Calculated properties

compound	space group	method	result	lab value
triclinic In<sub>2</sub>SiS<sub>3</sub>	P-1	r2SCAN+rVV10 shifted to the HSE06 gap	long-wavelength index of refraction 2.94; ε<sub>∞</sub> 8.64; 589 nm refractive index 3.40; long-wavelength birefringence 0.436; Δn(589 nm) 0.837; direct absorption onset at α = 1 μm⁻¹ 1.55 eV	-
cubic K<sub>4</sub>ZnPu<sub>3</sub>O<sub>12</sub>	Im-3m	r2SCAN shifted to the HSE06 gap	long-wavelength index of refraction 2.40; ε<sub>∞</sub> 5.77; 589 nm refractive index 3.64; direct absorption onset at α = 1 μm⁻¹ 2.09 eV; calculated onset energy in excess of the band gap E<sub>g</sub> 0.00 eV; direct absorption onset at α = 10 μm⁻¹ 2.12 eV	-
monoclinic C<sub>10</sub>H<sub>8</sub>AgClN<sub>2</sub>	C2/c	r2SCAN+rVV10 shifted to the HSE06 gap	long-wavelength index of refraction 1.91; ε<sub>∞</sub> 3.64; 589 nm refractive index 1.99; long-wavelength birefringence 0.399; Δn(589 nm) 0.487; direct absorption onset at α = 1 μm⁻¹ 2.70 eV	-
orthorhombic LaNbRh<sub>2</sub>Sb<sub>2</sub>	Pmn2<sub>1</sub>	r2SCAN shifted to the HSE06 gap	long-wavelength index of refraction 4.18; ε<sub>∞</sub> 17.5; 589 nm refractive index 5.31; long-wavelength birefringence 0.115; Δn(589 nm) 0.227; direct absorption onset at α = 1 μm⁻¹ 1.29 eV	-
NiAuF6	C2/c	r2SCAN+U shifted to the HSE06 gap	long-wavelength index of refraction 2.04; ε<sub>∞</sub> 4.16; 589 nm refractive index 2.27; long-wavelength birefringence 0.227; Δn(589 nm) 0.405; direct absorption onset at α = 1 μm⁻¹ 2.30 eV	-
triclinic C<sub>17</sub>H<sub>14</sub>CuN<sub>5</sub>S	P-1	r2SCAN+rVV10 shifted to the HSE06 gap	long-wavelength index of refraction 1.83; ε<sub>∞</sub> 3.35; 589 nm refractive index 1.89; long-wavelength birefringence 0.185; Δn(589 nm) 0.209; ν<sub>d</sub> 18	-
tetragonal LiNiPdF<sub>6</sub>	P4<sub>2</sub>nm	r2SCAN+U shifted to the HSE06 gap	long-wavelength index of refraction 1.74; ε<sub>∞</sub> 3.01; 589 nm refractive index 1.79; long-wavelength birefringence 0.078; Δn(589 nm) 0.090; direct absorption onset at α = 1 μm⁻¹ 2.69 eV	-
monoclinic IrSiS	P2<sub>1</sub>/c	r2SCAN shifted to the HSE06 gap	long-wavelength index of refraction 3.50; ε<sub>∞</sub> 12.3; 589 nm refractive index 4.08; long-wavelength birefringence 0.137; Δn(589 nm) 0.319; direct absorption onset at α = 1 μm⁻¹ 1.95 eV	-
monoclinic K<sub>3</sub>Pm<sub>2</sub>YSe<sub>6</sub>	C2/m	r2SCAN+rVV10 shifted to the HSE06 gap	long-wavelength index of refraction 2.28; ε<sub>∞</sub> 5.21; 589 nm refractive index 2.43; long-wavelength birefringence 0.130; Δn(589 nm) 0.181; ν<sub>d</sub> 10	-
TlBiCuCl6	C2	r2SCAN+rVV10 shifted to the HSE06 gap	long-wavelength index of refraction 2.01; ε<sub>∞</sub> 4.03; 589 nm refractive index 2.29; long-wavelength birefringence 0.154; Δn(589 nm) 0.460; direct absorption onset at α = 1 μm⁻¹ 2.23 eV	-
K2ZnZr2F12·6H2O	P21/c	r2SCAN shifted to the HSE06 gap	long-wavelength index of refraction 1.45; ε<sub>∞</sub> 2.11; 589 nm refractive index 1.46; long-wavelength birefringence 0.019; Δn(589 nm) 0.020; ν<sub>d</sub> 88	-
C14H18ClNO3	P-1	r2SCAN+rVV10 shifted to the HSE06 gap	long-wavelength index of refraction 1.68; ε<sub>∞</sub> 2.82; 589 nm refractive index 1.72; long-wavelength birefringence 0.275; Δn(589 nm) 0.317; ν<sub>d</sub> 24	-
K3Ta2AsS11	Cc	r2SCAN shifted to the HSE06 gap	long-wavelength index of refraction 2.35; ε<sub>∞</sub> 5.50; 589 nm refractive index 2.52; long-wavelength birefringence 0.210; Δn(589 nm) 0.288; ν<sub>d</sub> 8.3	-
LiH2PO2	C2/m	r2SCAN+rVV10 shifted to the HSE06 gap	long-wavelength index of refraction 1.51; ε<sub>∞</sub> 2.27; 589 nm refractive index 1.52; long-wavelength birefringence 0.065; Δn(589 nm) 0.067; ν<sub>d</sub> 59	-
SrGaAlS4	P4/nbm	r2SCAN shifted to the HSE06 gap	long-wavelength index of refraction 2.14; ε<sub>∞</sub> 4.58; 589 nm refractive index 2.21; long-wavelength birefringence 0.108; Δn(589 nm) 0.122; ν<sub>d</sub> 23	-
tetragonal Rb<sub>3</sub>TlBr<sub>4</sub>	I4/mmm	r2SCAN shifted to the HSE06 gap with spin–orbit coupling	long-wavelength index of refraction 1.77; ε<sub>∞</sub> 3.12; 589 nm refractive index 1.82; long-wavelength birefringence 0.016; Δn(589 nm) 0.028; ν<sub>d</sub> 18	-
monoclinic ZnAl<sub>2</sub>Cl<sub>8</sub>	C2/m	r2SCAN+rVV10 shifted to the HSE06 gap	long-wavelength index of refraction 1.70; ε<sub>∞</sub> 2.90; 589 nm refractive index 1.72; long-wavelength birefringence 0.041; Δn(589 nm) 0.044; ν<sub>d</sub> 47	-
orthorhombic KFe<sub>2</sub>S<sub>3</sub>	Cmcm	r2SCAN shifted to the HSE06 gap	long-wavelength index of refraction 2.44; ε<sub>∞</sub> 5.95; 589 nm refractive index 2.79; long-wavelength birefringence 0.431; Δn(589 nm) 0.617; direct absorption onset at α = 1 μm⁻¹ 2.49 eV	-
rhombohedral InCr(BO<sub>3</sub>)<sub>2</sub>	R-3	r2SCAN+U shifted to the HSE06 gap	long-wavelength index of refraction 1.87; ε<sub>∞</sub> 3.50; 589 nm refractive index 1.90; long-wavelength birefringence 0.092; Δn(589 nm) 0.098; ν<sub>d</sub> 45	-
orthorhombic C<sub>2</sub>H<sub>8</sub>AgAsF<sub>6</sub>N<sub>2</sub>	Pnma	r2SCAN+rVV10 shifted to the HSE06 gap	long-wavelength index of refraction 1.54; ε<sub>∞</sub> 2.36; 589 nm refractive index 1.55; long-wavelength birefringence 0.012; Δn(589 nm) 0.012; ν<sub>d</sub> 50	-
monoclinic Cs<sub>3</sub>KTl<sub>2</sub>Br<sub>6</sub>	C2/m	r2SCAN+rVV10 shifted to the HSE06 gap	long-wavelength index of refraction 1.79; ε<sub>∞</sub> 3.20; 589 nm refractive index 1.84; long-wavelength birefringence 0.014; Δn(589 nm) 0.016; ν<sub>d</sub> 24	-
tetragonal CsCe<sub>2</sub>AgS<sub>5</sub>	I4/mcm	r2SCAN+rVV10 shifted to the HSE06 gap	long-wavelength index of refraction 3.24; ε<sub>∞</sub> 10.5; 589 nm refractive index 2.83; long-wavelength birefringence 0.338; Δn(589 nm) 0.211; direct absorption onset at α = 1 μm⁻¹ 1.20 eV	-
trigonal RbWAsO<sub>6</sub>	P312	r2SCAN shifted to the HSE06 gap	long-wavelength index of refraction 1.90; ε<sub>∞</sub> 3.60; 589 nm refractive index 1.95; long-wavelength birefringence 0.148; Δn(589 nm) 0.170; ν<sub>d</sub> 23	-
monoclinic NaH<sub>2</sub>PO<sub>2</sub>	C2/m	r2SCAN+rVV10 shifted to the HSE06 gap	long-wavelength index of refraction 1.48; ε<sub>∞</sub> 2.18; 589 nm refractive index 1.49; long-wavelength birefringence 0.053; Δn(589 nm) 0.054; ν<sub>d</sub> 55	-
monoclinic SbP<sub>4</sub>O<sub>12</sub>	P2<sub>1</sub>	r2SCAN shifted to the HSE06 gap	long-wavelength index of refraction 2.06; ε<sub>∞</sub> 4.26; 589 nm refractive index 1.42; long-wavelength birefringence 0.190; Δn(589 nm) 0.145; direct absorption onset at α = 1 μm⁻¹ 1.33 eV	-
Sr2CdPuO6	P21/c	r2SCAN shifted to the HSE06 gap	long-wavelength index of refraction 2.07; ε<sub>∞</sub> 4.29; 589 nm refractive index 2.14; long-wavelength birefringence 0.026; Δn(589 nm) 0.037; direct absorption onset at α = 1 μm⁻¹ 2.77 eV	-
VSbO2F6	P-1	r2SCAN+rVV10 shifted to the HSE06 gap	long-wavelength index of refraction 1.74; ε<sub>∞</sub> 3.02; 589 nm refractive index 1.77; long-wavelength birefringence 0.108; Δn(589 nm) 0.127; ν<sub>d</sub> 29	-
monoclinic Ag<sub>2</sub>NiMn<sub>2</sub>S<sub>6</sub>	C2/m	r2SCAN shifted to the HSE06 gap	long-wavelength index of refraction 3.63; ε<sub>∞</sub> 13.2; 589 nm refractive index 3.04; long-wavelength birefringence 0.837; Δn(589 nm) 1.545; direct absorption onset at α = 1 μm⁻¹ 1.16 eV	-
orthorhombic Cs<sub>2</sub>LiVS<sub>4</sub>	Fddd	r2SCAN+rVV10 shifted to the HSE06 gap	long-wavelength index of refraction 2.13; ε<sub>∞</sub> 4.53; 589 nm refractive index 2.32; long-wavelength birefringence 0.069; Δn(589 nm) 0.124; direct absorption onset at α = 1 μm⁻¹ 2.63 eV	-
orthorhombic Cu<sub>2</sub>In<sub>2</sub>O<sub>5</sub>	Pna2<sub>1</sub>	r2SCAN shifted to the HSE06 gap	long-wavelength index of refraction 2.13; ε<sub>∞</sub> 4.53; 589 nm refractive index 2.24; long-wavelength birefringence 0.129; Δn(589 nm) 0.167; direct absorption onset at α = 1 μm⁻¹ 2.87 eV	-
K2CeSe3	#12	r2SCAN+rVV10 shifted to the HSE06 gap	long-wavelength index of refraction 2.37; ε<sub>∞</sub> 5.64; 589 nm refractive index 3.08; long-wavelength birefringence 0.206; Δn(589 nm) 0.695; direct absorption onset at α = 1 μm⁻¹ 2.15 eV	-
monoclinic La<sub>2</sub>S<sub>3</sub>	P2<sub>1</sub>/m	r2SCAN+rVV10 shifted to the HSE06 gap	long-wavelength index of refraction 2.45; ε<sub>∞</sub> 6.02; 589 nm refractive index 2.62; long-wavelength birefringence 0.031; Δn(589 nm) 0.035; direct absorption onset at α = 1 μm⁻¹ 2.77 eV	La2S3 (γ, Th3P4-defect structure, I-43d): refractive index 2.8 (at 550 nm), electronic permittivity 7